We ran r²SCAN on the Mössbauer signal from 57Fe nuclei in Ti8FeZn3 (P4/mmm, no. 123) and found that its Fe Mössbauer shift δ (w.r.t. alpha-Fe) is -0.26 mm/s, its QS(Fe) is -0.05 mm/s, its EFG tensor eigenvalue V_zz for Fe is -0.31 ×10²¹ V/m² and its η_Q(Fe) is 0.00. We ran r2SCAN+U on Co2Mn3Cr(PO4)6 (P1, no. 1) and found that its electron DOS mass m_de is 1.6 m₀, its N_C (300 K) is 5.2e+19 cm^-3, its energy distance to the next-lowest conduction band with the same spin orientation is 0.39 eV, its exchange splitting between the conduction band minima of the two spin channels is 0.24 eV, its hole effective mass m_p* is 3.7 m₀ and its valence band DOS mass is 2.8 m₀. We ran r2SCAN+rVV10 with HSE06 band edges on Sb on Sn's site in Ag2CdSnS4 (I-42m) and found that its no-phonon line energy for hole trapping by the defect in charge state 0 is 0.94 eV, its E_rel (h⁺ capture at q = 0) is 0.32 eV, its ⟨ħω⟩ (h⁺ capture, initial q = 0) is 32 meV, its lower bound on the Huang–Rhys factor S for hole capture in charge state 0 is 10.1, its classical barrier for nonradiative hole capture in charge state 0 is 0.30 eV and its free-to-bound emission peak (radiative hole capture, initial q = 0) is 0.62 eV. We ran r²SCAN on magnesium tetraborate (MgB4O7) (Cmcm, no. 63) and found that its E_form is -2.67 eV/atom. We ran WC on BaLiBi (P6_3/mmc, no. 194) and found that its E_form is -0.95 eV/atom. We ran r2SCAN+rVV10 on CuGa2Se3Cl (Cm, no. 8) and found that its mean Bader basin volume V_Bader of Cu is 15.1 Å^3, its mean Bader basin volume V_Bader of Ga is 14.2 Å^3, its mean Bader basin volume V_Bader of Se is 30.5 Å^3 and its mean Bader basin volume V_Bader of Cl is 29.9 Å^3. When Mn2Co2Ir2GaSi (P-4m2, no. 115) is calculated with r²SCAN, the saturation magnetization is 1.06 T and the spin polarization at E_F is 69 %. We ran r²SCAN on Mn6Si2B (P-62m, no. 189) and found that its E_form is -0.31 eV/atom.